Computed values

Task: estimate the MACE-MPA-0 (machine-learned potential) result for the (110) surface of Cs2AgFeCl6 (space group Fm-3m) (7.1 Å film) (remark: not the ground state).
Answer: specific surface energy 0.13 J m⁻²

Q: What does r2SCAN meta-GGA give for ordered Ga0.75Al0.25As (space group P-4m2, No. 115)?
A: The lowest ω_opt(Γ) (< 0 if imaginary) is 71.69 1/cm, the directionally averaged lattice thermal conductivity κL at 300 K is 35.11 W/(m·K), the lattice thermal conductivity κ⊥ (normal to c) at 300 K is 37.10 W/(m·K), the lattice thermal conductivity κL along c at 300 K is 31.13 W/(m·K) and the average lattice thermal conductivity of the isotopically pure crystal at 300 K is 35.73 W/(m·K).